Simulation summary

Calculations on the radium uranium oxide Ra2U3O11 in Cm, No. 8 with r2SCAN+U yield a total spin moment of 0.00 μB/formula unit.
Calculations on the manganese tin selenide Mn2SnSe4 in Cmmm, No. 65 with r2SCAN yield a magnetic moment of 0.00 μB/formula unit.
With r2SCAN+rVV10, we obtain for the mercury gold selenide HgAu2Se2 in Cmce, No. 64 a total spin moment of 0.00 μB/formula unit.
Calculations on AgFe(CO3)2 in R-3, No. 148 with r2SCAN+U yield a magnetic moment per formula unit of 0.00 μB.
With r2SCAN, we obtain for intermetallic Y3Pd3Tl2Bi in Amm2, No. 38 a total magnetic moment of 0.00 μB/formula unit.
Calculations on CeNi6Zn6 in Immm with revTPSS yield a net magnetic moment of 0.00 μB/formula unit.
Calculations on the cesium potassium ytterbium fluoride Cs2KYbF6 in Fm-3m, No. 225 with r2SCAN yield a net moment of 1.0 μB/formula unit.
With r2SCAN, we obtain for intermetallic ScNi5 in P6/mmm, No. 191 a magnetic moment per formula unit of 1.95 μB.
Calculations on LiMg2ZnInO5 in P1 with r2SCAN yield a total spin moment of 0.00 μB/formula unit.
Calculations on intermetallic MnFePt in Imm2, No. 44 with EV93 (remark: not the ground state) yield a total magnetic moment of 6.51 μB per formula unit.
Calculations on the gallium aluminum selenide GaAlSe3 in P31c, No. 159 with r2SCAN+rVV10 yield a M_tot of 0.00 μB per formula unit.
Calculations on the potassium aluminum telluride K3AlTe3 in P21/c, No. 14 with r2SCAN yield a total magnetic moment per formula unit of 0.00 μB.